DFT results

ordered LaP0.5As0.5 in P4/mmm; GGA-PBEsol; energy relative to the R-3m order 5.570 meV/atom